{"formula": "RbAu2As", "sg": "Cmcm", "xc": "r2SCAN + spin-orbit coupling", "valence spin splitting [meV]": 0.00, "valence spin splitting coefficient α [eV Å]": 0.00, "conduction spin splitting [meV]": 0.00, "conduction spin splitting coefficient α [eV Å]": 0.00}
{"formula": "Sr3MgBr8", "sg": "C222", "xc": "r2SCAN + spin-orbit coupling", "valence spin splitting [meV]": 13, "valence spin splitting coefficient α [eV Å]": 0.10, "conduction spin splitting [meV]": 0.00}